Simulation summary

r²SCAN + spin-orbit coupling predicts that Ba<sub>3</sub>NF<sub>3</sub> in P2<sub>1</sub>/m, No. 11 (remark: The undoped crystal's own electrons and holes change the coefficient by 10 μV/K or more up to 10¹⁸ per cm³ at 900 K, and the second set's often at heavier doping and lower temperature too. Those values hang on the gap, and on giving electrons and holes the same relaxation time. r2SCAN usually makes a gap too narrow. HSE06 gives these bands a gap of 2.27 eV) has a undoped Seebeck coefficient (900 K) of -716 μV/K.
r²SCAN + spin-orbit coupling gives IrAl3 in P63/mmc (remark: The undoped crystal's own electrons and holes change the coefficient by 10 μV/K or more up to 10²¹ per cm³ at 300 K, up to 10²¹ at 600 K and up to 10²¹ at 900 K, and the second set's often at heavier doping and lower temperature too. Those values, of which some even have their sign reversed, hang on the overlap, and on giving electrons and holes the same relaxation time. HSE06 gives these bands no gap) a undoped Seebeck coefficient (300 K) of -4 μV/K, a undoped Seebeck coefficient (600 K) of -7 μV/K and a undoped Seebeck coefficient (900 K) of -7 μV/K.
r²SCAN + spin-orbit coupling gives chalcopyrite LiGaTe<sub>2</sub> a undoped Seebeck coefficient (900 K) of 178 μV/K.
r²SCAN + spin-orbit coupling predicts that ZnIn<sub>2</sub>Se<sub>2</sub>S<sub>2</sub> in P1, No. 1 has a undoped Seebeck coefficient (best conducting, 900 K) of -433 μV/K, a undoped Seebeck coefficient (second, 900 K) of -678 μV/K and a undoped Seebeck coefficient (third, 900 K) of -744 μV/K.
r²SCAN + spin-orbit coupling predicts that Ag<sub>2</sub>SiO<sub>3</sub> in P2<sub>1</sub>2<sub>1</sub>2<sub>1</sub>, No. 19 (remark: The undoped crystal's own electrons and holes change the coefficient by 10 μV/K or more up to 10¹⁹ per cm³ at 900 K, and the second set's often at heavier doping and lower temperature too. Those values, of which some even have their sign reversed, hang on the gap, and on giving electrons and holes the same relaxation time. r2SCAN usually makes a gap too narrow. HSE06 gives these bands a gap of 2.00 eV) has a undoped Seebeck coefficient (a, 600 K) of -585 μV/K, a undoped Seebeck coefficient (a, 900 K) of -468 μV/K, a undoped Seebeck coefficient (b, 600 K) of -700 μV/K, a undoped Seebeck coefficient (b, 900 K) of -502 μV/K, a undoped Seebeck coefficient (c, 600 K) of -781 μV/K and a undoped Seebeck coefficient (c, 900 K) of -564 μV/K.
HSE06 + spin-orbit coupling predicts that Sr<sub>3</sub>Co(CN)<sub>3</sub> in P6<sub>3</sub>/m, No. 176 has a undoped Seebeck coefficient (a, 900 K) of -678 μV/K and a undoped Seebeck coefficient (c, 900 K) of -571 μV/K.
HSE06 + spin-orbit coupling gives Pt5AlP in P4/mmm a undoped Seebeck coefficient (a, 300 K) of 0 μV/K, a undoped Seebeck coefficient (a, 600 K) of 1 μV/K, a undoped Seebeck coefficient (a, 900 K) of 3 μV/K, a undoped Seebeck coefficient (c, 300 K) of 1 μV/K, a undoped Seebeck coefficient (c, 600 K) of 0 μV/K and a undoped Seebeck coefficient (c, 900 K) of -2 μV/K.
r²SCAN + spin-orbit coupling predicts that HgCd2O3 in Imm2 (remark: The undoped crystal's own electrons and holes change the coefficient by 10 μV/K or more up to 10²⁰ per cm³ at 300 K, up to 10²⁰ at 600 K and up to 10²¹ at 900 K, and the second set's often at heavier doping and lower temperature too. Those values, of which some even have their sign reversed, hang on the gap, and on giving electrons and holes the same relaxation time. r2SCAN usually makes a gap too narrow. HSE06 gives these bands a gap of 0.29 eV) has a undoped Seebeck coefficient (300 K) of -92 μV/K, a undoped Seebeck coefficient (600 K) of -64 μV/K and a undoped Seebeck coefficient (900 K) of -53 μV/K.
r²SCAN + spin-orbit coupling predicts that PbS<sub>2</sub> in I4/mcm, No. 140 (remark: The undoped crystal's own electrons and holes change the coefficient by 10 μV/K or more up to 10¹⁸ per cm³ at 300 K, up to 10¹⁹ at 600 K and up to 10¹⁹ at 900 K, and the second set's often at heavier doping and lower temperature too. Those values, of which some even have their sign reversed, hang on the gap, and on giving electrons and holes the same relaxation time. r2SCAN usually makes a gap too narrow. HSE06 gives these bands a gap of 0.25 eV) has a undoped Seebeck coefficient (300 K) of -48 μV/K, a undoped Seebeck coefficient (600 K) of -47 μV/K and a undoped Seebeck coefficient (900 K) of -44 μV/K.
HSE06 + spin-orbit coupling gives HfTiS4 in P2/m a undoped Seebeck coefficient (600 K) of 127 μV/K and a undoped Seebeck coefficient (900 K) of 107 μV/K.
HSE06 + spin-orbit coupling gives ZnMoN<sub>2</sub> in P6<sub>3</sub>/mmc, No. 194 a undoped Seebeck coefficient (a, 900 K) of -63 μV/K, a undoped Seebeck coefficient (c, 600 K) of -359 μV/K and a undoped Seebeck coefficient (c, 900 K) of -261 μV/K.
r²SCAN + spin-orbit coupling predicts that AgAuGa<sub>2</sub>Te<sub>4</sub> in I-4, No. 82 (remark: The undoped crystal's own electrons and holes change the coefficient by 10 μV/K or more up to 10¹⁸ per cm³ at 300 K, up to 10¹⁹ at 600 K and up to 10¹⁹ at 900 K, and the second set's often at heavier doping and lower temperature too. Those values, of which some even have their sign reversed, hang on the gap, and on giving electrons and holes the same relaxation time. r2SCAN usually makes a gap too narrow. HSE06 gives these bands a gap of 0.58 eV) has a undoped Seebeck coefficient (300 K) of -199 μV/K, a undoped Seebeck coefficient (600 K) of -119 μV/K and a undoped Seebeck coefficient (900 K) of -91 μV/K.
HSE06 + spin-orbit coupling predicts that SrIn<sub>2</sub>P<sub>2</sub> in P6<sub>3</sub>/mmc, No. 194 has a undoped Seebeck coefficient (a, 600 K) of -606 μV/K, a undoped Seebeck coefficient (a, 900 K) of -453 μV/K, a undoped Seebeck coefficient (c, 600 K) of 281 μV/K and a undoped Seebeck coefficient (c, 900 K) of 388 μV/K.
r²SCAN + spin-orbit coupling gives RhV<sub>3</sub>O<sub>9</sub> in C2/c, No. 15 (remark: The undoped crystal's own electrons and holes change the coefficient by 10 μV/K or more up to 10¹⁹ per cm³ at 900 K, and the second set's often at heavier doping and lower temperature too. Those values, of which some even have their sign reversed, hang on the gap, and on giving electrons and holes the same relaxation time. r2SCAN usually makes a gap too narrow. HSE06 gives these bands a gap of 2.19 eV) a undoped Seebeck coefficient (600 K) of -476 μV/K and a undoped Seebeck coefficient (900 K) of -367 μV/K.
r²SCAN + spin-orbit coupling predicts that CrW3O12 in P1 has a undoped Seebeck coefficient (best conducting, 900 K) of 765 μV/K, a undoped Seebeck coefficient (second, 900 K) of 296 μV/K and a undoped Seebeck coefficient (third, 900 K) of 361 μV/K.
r²SCAN + spin-orbit coupling predicts that Cu<sub>3</sub>AuS<sub>2</sub> in P1, No. 1 (remark: The undoped crystal's own electrons and holes change the coefficient by 10 μV/K or more up to 10¹⁸ per cm³ at 600 K and up to 10¹⁹ at 900 K, and the second set's often at heavier doping and lower temperature too. Those values, of which some even have their sign reversed, hang on the gap, and on giving electrons and holes the same relaxation time. r2SCAN usually makes a gap too narrow. HSE06 gives these bands a gap of 1.12 eV) has a undoped Seebeck coefficient (300 K) of -128 μV/K, a undoped Seebeck coefficient (600 K) of -122 μV/K and a undoped Seebeck coefficient (900 K) of -133 μV/K.
r²SCAN + spin-orbit coupling gives ordered Sn<sub>0.5</sub>Ge<sub>0.5</sub>Te in Pnma, No. 62 (remark: The undoped crystal's own electrons and holes change the coefficient by 10 μV/K or more up to 10¹⁸ per cm³ at 300 K, up to 10¹⁹ at 600 K and up to 10²⁰ at 900 K, and the second set's often at heavier doping and lower temperature too. Those values, of which some even have their sign reversed, hang on the gap, and on giving electrons and holes the same relaxation time. r2SCAN usually makes a gap too narrow. HSE06 gives these bands a gap of 0.47 eV) a undoped Seebeck coefficient (b, 300 K) of -285 μV/K, a undoped Seebeck coefficient (b, 600 K) of -145 μV/K and a undoped Seebeck coefficient (b, 900 K) of -101 μV/K.
r²SCAN + spin-orbit coupling gives SrYAgSeS<sub>2</sub> in Cmcm, No. 63 a undoped Seebeck coefficient (a, 900 K) of -375 μV/K, a undoped Seebeck coefficient (b, 900 K) of -775 μV/K and a undoped Seebeck coefficient (c, 900 K) of 418 μV/K.
r²SCAN + spin-orbit coupling predicts that As<sub>2</sub>SeS<sub>2</sub> in P2<sub>1</sub>/c, No. 14 (remark: The undoped crystal's own electrons and holes change the coefficient by 10 μV/K or more up to 10¹⁸ per cm³ at 900 K, and the second set's often at heavier doping and lower temperature too. Those values hang on the gap, and on giving electrons and holes the same relaxation time. r2SCAN usually makes a gap too narrow. HSE06 gives these bands a gap of 1.80 eV) has a undoped Seebeck coefficient (600 K) of -320 μV/K and a undoped Seebeck coefficient (900 K) of -291 μV/K.
r²SCAN + spin-orbit coupling gives Ag<sub>2</sub>In<sub>2</sub>SiSe<sub>6</sub> in Cc, No. 9 (remark: The undoped crystal's own electrons and holes change the coefficient by 10 μV/K or more up to 10¹⁸ per cm³ at 900 K, and the second set's often at heavier doping and lower temperature too. Those values hang on the gap, and on giving electrons and holes the same relaxation time. r2SCAN usually makes a gap too narrow. HSE06 gives these bands a gap of 1.41 eV) a undoped Seebeck coefficient (600 K) of -603 μV/K and a undoped Seebeck coefficient (900 K) of -429 μV/K.
r²SCAN + spin-orbit coupling predicts that PtSe<sub>4</sub> in P2<sub>1</sub>/c, No. 14 (remark: The undoped crystal's own electrons and holes change the coefficient by 10 μV/K or more up to 10²¹ per cm³ at 300 K, up to 10²¹ at 600 K and up to 10²¹ at 900 K, and the second set's often at heavier doping and lower temperature too. Those values, of which some even have their sign reversed, hang on the overlap, and on giving electrons and holes the same relaxation time. r2SCAN can close a real gap. HSE06 gives these bands no gap) has a undoped Seebeck coefficient (300 K) of -11 μV/K, a undoped Seebeck coefficient (600 K) of -15 μV/K and a undoped Seebeck coefficient (900 K) of -13 μV/K.
r²SCAN + spin-orbit coupling predicts that Sc4SeS5 in C2/m (remark: The undoped crystal's own electrons and holes change the coefficient by 10 μV/K or more up to 10¹⁹ per cm³ at 600 K and up to 10²⁰ at 900 K, and the second set's often at heavier doping and lower temperature too. Those values, of which some even have their sign reversed, hang on the gap, and on giving electrons and holes the same relaxation time. r2SCAN usually makes a gap too narrow. HSE06 gives these bands a gap of 0.95 eV) has a undoped Seebeck coefficient (300 K) of -295 μV/K, a undoped Seebeck coefficient (600 K) of -185 μV/K and a undoped Seebeck coefficient (900 K) of -145 μV/K.
HSE06 + spin-orbit coupling predicts that BeGeAsP in Cc, No. 9 has a undoped Seebeck coefficient (best conducting, 900 K) of 138 μV/K, a undoped Seebeck coefficient (second, 900 K) of -56 μV/K and a undoped Seebeck coefficient (third, 900 K) of 84 μV/K.
HSE06 + spin-orbit coupling gives BaSrMgAsP in Cmc2<sub>1</sub>, No. 36 a undoped Seebeck coefficient (a, 900 K) of -483 μV/K and a undoped Seebeck coefficient (b, 900 K) of -298 μV/K.